Calculated properties

Task: estimate the WC result for AgPd$_5$Al in No. 1 (remark: doubtful: it includes the strain energy of another functional's geometry).
Answer: excess enthalpy over a mechanical mixture of R-3 Ag$_6$Al and R-3 Pd$_6$Al -21.32 meV per atom